DFT results

GaLi4Mg in P6/mmm, no. 191; DFT-r2SCAN; formation energy -0.2 eV/atom
Na2O3Sn2 in C2, no. 5; DFT-r2SCAN; formation energy -1.5 eV/atom